Calculated properties

CaTc<sub>2</sub>Si<sub>2</sub> (space group I4/mmm, #139) / r²SCAN / unit cell volume (Z = 2): 173.8 Å³
P<sub>2</sub>S<sub>2</sub>Se (space group Immm, #71) / r²SCAN / unit cell volume: 185.5 Å³ / number of formula units Z: 2 / volume per atom: 18.55 Å³
YZrPt (space group P4/nmm, #129) / rMS-RPBEl / volume of the conventional unit cell: 146.1 Å³ / number of atoms in the cell: 6
NaHgF2 (space group R-3m) / SevenNet-l3i5 (machine-learned potential) (remark: doubtful: it relaxed to a cell whose proportions differ from the given one's by over 8%) / unit cell volume (hexagonal axes): 205.4 Å³ / number of formula units Z: 3
K<sub>2</sub>O (space group R-3m, #166) / MACE-MPA-0+D3(BJ) (machine-learned potential) / unit cell volume (hexagonal axes): 400.9 Å³ / number of atoms in the cell: 18
LiMgH<sub>2</sub> (space group P4/mmm, #123) / LAK / unit cell volume: 48.72 Å³ / number of atoms in the cell: 4
WMo<sub>2</sub> (space group Fmmm, #69) / PBE / conventional cell volume: 190.6 Å³ / number of formula units Z: 4 / volume per atom: 15.88 Å³
ordered NaBr<sub>1.5</sub>Cl<sub>0.5</sub> (space group R-3m, #166) / r²SCAN / cell volume (hexagonal axes): 529.0 Å³ / number of atoms in the cell: 18 / volume per atom: 29.39 Å³
MnGa<sub>2</sub>S<sub>2</sub>Se<sub>2</sub> (space group P1, #1) / SevenNet-l3i5 (machine-learned potential) / unit cell volume (Z = 1): 168.6 Å³
BaCu (space group P6<sub>3</sub>/mmc, #194) / r2SCAN+rVV10 / unit cell volume (Z = 4): 278.5 Å³
La<sub>4</sub>GeBiSe<sub>2</sub> (space group P2/m, #10) / r2SCAN+rVV10 / cell volume (8 atoms): 247.9 Å³ / volume per atom: 30.99 Å³
LiCu<sub>2</sub>AsSe<sub>4</sub> (space group I-42m, #121) / r²SCAN / volume of the unit cell: 354.9 Å³ / number of atoms in the cell: 16